DFT results

YIrCuSi₂ (I4̄m2) was studied in DFT (r2SCAN), where its intensity reflection coefficient at 450 nm equals 41 %, its intensity reflection coefficient at 550 nm equals 47 %, its intensity reflection coefficient at 633 nm equals 52 % and its intensity reflection coefficient at 650 nm equals 54 %.
Cs2Ca2AsSb (P4mm) was studied in DFT (r2SCAN), where its min. optical phonon freq. at Γ (imag. as negative) equals 38.58 cm^-1, its direction-averaged lattice contribution to the thermal conductivity at 300 K equals 1.200 W m⁻¹ K⁻¹, its basal-plane (⊥ c) lattice thermal conductivity at T = 300 K equals 1.530 W m⁻¹ K⁻¹, its lattice contribution to the c-axis thermal conductivity at 300 K equals 0.541 W m⁻¹ K⁻¹ and its average lattice thermal conductivity of the isotopically pure crystal at 300 K equals 1.215 W m⁻¹ K⁻¹.
BiGaO₃ (Cm) was studied in DFT (PBEsol), where its average volume per atom equals 13 Å^3/atom.
Hf migration by the vacancy mechanism in GaN (wurtzite, on Ga's site, paired with a vacancy of Ga, charge -2) was studied in hybrid DFT (HSE06) (remark: this method missed its lab check), where its ΔE_m for migration in the (0 0 1) plane equals 2.58 eV.
Ta₄MoSe₉S (R3m) was studied in r²SCAN+rVV10, where its G equals 29.5 GPa, its Young's modulus (Y) equals 73.6 GPa, its ν equals 0.25, its calculated density equals 7.98 g/cc, its bulk modulus of elasticity equals 37.5 GPa and its A^U equals 4.7.
LiThF₅ (I4₁/a) was studied in DFT (r2SCAN), where its unsigned quadrupole coupling constant (QCC) of Th equals 1604 MHz and its highest-frequency Th NQR line equals 435 MHz.
Within DFT (r2SCAN), Sr₂PdAg (P2₁/m) is found to have an electronic density of states near the Fermi level (within about 0.2 eV) of 0.466 states/eV per atom.
Y4Au3Si (Pmm2) was studied in DFT (r2SCAN), where its second-order elastic constant C44 equals 46.8 GPa, its second-order elastic constant C55 equals 13.8 GPa and its second-order elastic constant C66 equals 52.6 GPa.
Nb2CuCS2 (P3m1) (-0.5% biaxial strain in the (11-20) plane) was studied in DFT (r2SCAN), where its ε_⊥ (normal to the (112̄0) plane) equals 0.394 %.
NaCu2PSeS3 (Cm) was studied in hybrid DFT (HSE06), where its calculated band gap E_g equals 2.8 eV.
Neutral Va_Cl in a sheet of CdCl₂ (simulation box of 36 atoms) was studied in DFT (r2SCAN) (remark: doubtful), where its conduction band minimum below the vacuum level equals 4.8 eV.
YMnRuGe₂(001) surface (I4̄m2) (outermost layer Y, subsurface Ge and, on the other side, outermost layer Ge, subsurface MnRu) was studied in DFT (r2SCAN), where its mean surface energy γ equals 1.51 J/m2 and its azimuthally averaged mean surface stress (tensile > 0) equals 0.1 N/m.
monolayer HfSe2 on Os(0001) was studied in r²SCAN+rVV10, where its unrelaxed interfacial cleavage energy equals 1.26 J/m2, its interface distance d equals 2.44 Å, its contact work function equals 5.46 eV and its vacuum level shift on adding the 2D layer equals -0.654 eV.
brown phase BaNd₂CuO₅ (calculated at 600 K) was studied in DFT (r2SCAN), where its intragranular κ_lat along the a axis (grain size 100 nm) equals 1.8 W m⁻¹ K⁻¹, its single-grain lattice thermal conductivity κ_l (b axis, 100 nm grain) equals 1.8 W m⁻¹ K⁻¹ and its intragranular κ_lat along the c axis (grain size 100 nm) equals 1.9 W m⁻¹ K⁻¹.
Within PET-OMat-S (machine-learned potential), Nb4W2Mo3 (P-3m1) (-0.5% biaxial strain in the (0001) plane) is found to have an energy relative to the unstrained structure of 0.687 meV/atom and a mean in-plane normal stress in the tension-positive convention of -1.301 GPa.
CaZr(BO₃)₂ (R3̄) (calculated at 300 K) was studied in DFT (r2SCAN), where its phonon frequency at 50% of cumulative κ_lat (grain size 100 nm) equals 101 cm^-1 and its phonon frequency at 90% of cumulative κ_lat (grain size 100 nm) equals 224 cm^-1.